DFT results

formula; space group; system; experimental value; functional; computed band gap [eV]
Ca1 O9 Zr4; C2/m, monoclinic; -; -; HSE06; 3.46
Ca5 O6 Zn1; C2/m, monoclinic; -; -; DD-RSH-CAM with spin-orbit coupling; 6.55
S2 Sn1; I-42d, tetragonal; -; S2 Sn1 (berndtite, P-3m1): band gap = 2.1 eV; HSE06; 2.79
Au1 Ca4 Zn3; Pmm2, orthorhombic; -; -; r²SCAN; 0.00
Sc4PSe3; Pm-3m; -1% biaxial strain in the (111) plane; -; GGA-PBEsol; 0.00
O4 Si1 V2; Fd-3m, cubic; -; -; r²SCAN+U; 2.41
Al1 In1 N6 Sc4; C2/m, monoclinic; -; -; HSE06; 2.07
Al9 Mg1 Pd3; C2/m, monoclinic; -; -; r²SCAN; 0.00
Ca3 Ga1 N3; P6_3/m, hexagonal; -; -; DD-r²SCANH with spin-orbit coupling; 2.27
B1 Ga3 P3 Sb1; Amm2, orthorhombic; on the lattice of Al3BP3Sb; -; GW (G0W0 from PBE); 1.41
LaAg3Sb2; P-3m1; +2.25% shear strain between [1-100] and [11-20]; -; GGA-PBEsol; 0.00
Ag3 P2 S8 Y1; C2/c, monoclinic; -; -; HSE06; 3.00
MgBr2·4H2O; P2_1/c, monoclinic; -; -; HSE06; 5.89
wurtsalt ZnZrN2; -; -; -; r²SCANh; 3.18
Ca1 O2 Sr1; P4/nmm, tetragonal; 4 + 4 superlattice; -; PBEsol+D3(BJ); 3.33
3R delafossite YCuO2; -; +3% shear strain between [11-20] and [1-100]; unstrained YCuO2 (phase not stated): optical gap = 3.5 eV; HSE06; 3.88